Simulation summary

BaGeP2S6 (P21)
functional: r²SCAN
volume: 25.1 Å³ per atom

Ga2GeTe (I-42d)
functional: GGA-PBE
volume: 27.7 Å³ per atom

HoYSc2O6 (Amm2)
functional: optB86b-vdW
volume: 11.8 Å³ per atom

SnOF2 (C2/c)
functional: r²SCAN+rVV10
volume: 13.1 Å³ per atom

Na2Rh3CuB4 (C222)
functional: r²SCAN
volume: 13.7 Å³ per atom

CuAu-I ordered InGaAs2 (P-4m2)
functional: PET-OMAD-S (machine-learned potential)
volume: 25.4 Å³ per atom

Ti2Te3 (R3m)
functional: r²SCAN+D4
volume: 26.4 Å³ per atom

NaLiGa2S4 (I-4)
functional: r²SCAN+rVV10
volume: 21.3 Å³ per atom

RbRuTeO6 (Imma)
functional: r²SCAN
volume: 14.4 Å³ per atom

SnSiGe8C2 (Cm), -0.8% biaxial strain in the (010) plane
functional: GFN1-xTB (tight binding)
volume: 20.0 Å³ per atom

Ba4Ge2Se4Te3S (Pm)
functional: r²SCAN
volume: 33.6 Å³ per atom

LaNiGa2 (Cmcm)
functional: r²SCAN
volume: 19.8 Å³ per atom

NbWC (P4/nmm)
functional: GGA-PBEsol
volume: 12.9 Å³ per atom

ArKTeF7 (Cmcm)
functional: r²SCAN
volume: 19.9 Å³ per atom

Ga3Al5N8 (P3m1), P3m1 order with 38% unlike pairs
functional: PET-MAD-S 1.6 (machine-learned potential)
volume: 10.8 Å³ per atom

Li3B2 (I41/amd)
functional: GGA-PBEsol
volume: 12.3 Å³ per atom